## rhombohedral Ti₈C₅ (space group R-3m, No. 166), for T = 300 K
DFT (r2SCAN) results
frequency below which heat is carried (50%): 132 cm-1
frequency below which heat is carried (90%): 208 cm-1

## triclinic Hg₂NpO₄ (space group P-1, No. 2), for T = 300 K
r2SCAN+rVV10 results
frequency below which heat is carried (50%): 49 cm-1
frequency below which heat is carried (90%): 286 cm-1

## NiF3 (space group R-3), at 600 K
r2SCAN+U results
frequency below which heat is carried (50%): 74 cm-1
frequency below which heat is carried (90%): 136 cm-1

## tetragonal BiCrTiO₆ (space group P4₂nm, No. 102), for T = 600 K
r2SCAN+U results
frequency below which heat is carried (50%): 63 cm-1
frequency below which heat is carried (90%): 232 cm-1

## Mg2Pd3O8 (space group C2/m), at 600 K
DFT (r2SCAN) results
frequency below which heat is carried (50%): 78 cm-1
frequency below which heat is carried (90%): 188 cm-1

## trigonal RbMgScCl₆ (space group P-31c, No. 163), for T = 300 K
r2SCAN+rVV10 results
frequency below which heat is carried (50%): 32 cm-1
frequency below which heat is carried (90%): 141 cm-1

## orthorhombic Ga₂GeO₄ (space group Ama2, No. 40), for T = 600 K
DFT (r2SCAN) results
frequency below which heat is carried (50%): 49 cm-1
frequency below which heat is carried (90%): 153 cm-1

## wurtzite GaP (space group P63mc), at 600 K
DFT (r2SCAN) results
frequency below which heat is carried (50%): 66 cm-1
frequency below which heat is carried (90%): 116 cm-1

## SrMg5Sb4 (space group P-3m1), at 300 K
r2SCAN+rVV10 results
frequency below which heat is carried (50%): 51 cm-1
frequency below which heat is carried (90%): 103 cm-1

## Sr6ScAl(BO3)6 (space group R-3), at 300 K
DFT (r2SCAN) results
frequency below which heat is carried (50%): 62 cm-1
frequency below which heat is carried (90%): 160 cm-1

## orthorhombic LaMg₂VN₄ (space group Pmn2₁, No. 31), for T = 300 K
DFT (r2SCAN) results
frequency below which heat is carried (50%): 57 cm-1
frequency below which heat is carried (90%): 237 cm-1

## calcite-type chromium(III) borate, for T = 600 K
r2SCAN+U results
frequency below which heat is carried (50%): 148 cm-1
frequency below which heat is carried (90%): 309 cm-1

## orthorhombic LaAlO₃ (lanthanum aluminum oxide) (space group Imma, No. 74), for T = 600 K
DFT (r2SCAN) results
frequency below which heat is carried (50%): 238 cm-1
frequency below which heat is carried (90%): 498 cm-1

## trigonal ZnMnTeO₆ (space group P-31c, No. 163), for T = 300 K
r2SCAN+U results
frequency below which heat is carried (50%): 74 cm-1
frequency below which heat is carried (90%): 266 cm-1

## triclinic Ca₂Mo₃O₈ (space group P-1, No. 2), for T = 600 K
r2SCAN+U results
frequency below which heat is carried (50%): 69 cm-1
frequency below which heat is carried (90%): 197 cm-1

## Sc2C (space group P-3m1), at 300 K
DFT (r2SCAN) results
frequency below which heat is carried (50%): 107 cm-1
frequency below which heat is carried (90%): 187 cm-1

## trigonal Yb₂O₂(CN₂) (space group P-3m1, No. 164), for T = 600 K
DFT (r2SCAN) results
frequency below which heat is carried (50%): 74 cm-1
frequency below which heat is carried (90%): 166 cm-1

## delta-tungstic oxide, for T = 600 K
DFT (r2SCAN) results
frequency below which heat is carried (50%): 85 cm-1
frequency below which heat is carried (90%): 370 cm-1

## SrPdPt2O6 (space group Cmmm), at 300 K
DFT (r2SCAN) results
frequency below which heat is carried (50%): 68 cm-1
frequency below which heat is carried (90%): 176 cm-1

## rhombohedral Mg₂ScNbO₆ (space group R3, No. 146), for T = 600 K
DFT (r2SCAN) results
frequency below which heat is carried (50%): 83 cm-1
frequency below which heat is carried (90%): 208 cm-1

## hexagonal La₃(TeO₆)(BO₃) (space group P6₃, No. 173), for T = 600 K
DFT (r2SCAN) results
frequency below which heat is carried (50%): 45 cm-1
frequency below which heat is carried (90%): 173 cm-1

## β-potassium ditelluride, for T = 300 K
r2SCAN+rVV10 results
frequency below which heat is carried (50%): 29 cm-1
frequency below which heat is carried (90%): 52 cm-1

## KPaAs2 (space group R-3m), at 300 K
r2SCAN+rVV10 results
frequency below which heat is carried (50%): 63 cm-1
frequency below which heat is carried (90%): 104 cm-1

## In2GeSe (space group I-42d), at 300 K
r2SCAN+rVV10 results
frequency below which heat is carried (50%): 30 cm-1
frequency below which heat is carried (90%): 76 cm-1

## β-copper tetraborate, for T = 600 K
DFT (r2SCAN) results
frequency below which heat is carried (50%): 118 cm-1
frequency below which heat is carried (90%): 516 cm-1

## orthorhombic Sr₃SnSe₄ (space group Pmm2, No. 25), for T = 300 K
r2SCAN+rVV10 results
frequency below which heat is carried (50%): 74 cm-1
frequency below which heat is carried (90%): 134 cm-1

## rhombohedral CaBi₂MnO₆ (space group R3, No. 146), for T = 300 K
r2SCAN+U results
frequency below which heat is carried (50%): 45 cm-1
frequency below which heat is carried (90%): 200 cm-1

## orthorhombic CuMnZrS₄ (space group Imma, No. 74), for T = 300 K
DFT (r2SCAN) results
frequency below which heat is carried (50%): 42 cm-1
frequency below which heat is carried (90%): 117 cm-1

## LaS2 (space group Pnma), at 300 K
DFT (r2SCAN) results
frequency below which heat is carried (50%): 52 cm-1
frequency below which heat is carried (90%): 130 cm-1

## triclinic ZnIn₂Te₂S₂ (space group P1, No. 1), for T = 300 K
r2SCAN+rVV10 results
frequency below which heat is carried (50%): 32 cm-1
frequency below which heat is carried (90%): 53 cm-1

## tetragonal MgHfNi₂Bi₂ (space group I-42d, No. 122), for T = 600 K
DFT (r2SCAN) results
frequency below which heat is carried (50%): 49 cm-1
frequency below which heat is carried (90%): 94 cm-1

## monoclinic AgGeSbO₅ (space group C2/c, No. 15), for T = 600 K
DFT (r2SCAN) results
frequency below which heat is carried (50%): 84 cm-1
frequency below which heat is carried (90%): 385 cm-1